First-principles data

1. Cu2CdTiS4 [I-42m], -1% uniaxial strain along [100]: r2SCAN (remark: doubtful) static permittivity 13
2. (101̄1)-oriented Zr₅Si₃N surface [P6₃/mcm, No. 193]: r2SCAN work function 3.2 eV